## LaRhF6 (R-3, no. 148)
SevenNet-l3i5 (machine-learned potential) results
cell volume (hexagonal axes, 24 atoms): 471.8 Å³

## WMoS4 (R3m, no. 160)
PBE+D3(BJ) results
unit cell volume (hexagonal axes): 310.8 Å³
number of formula units Z: 3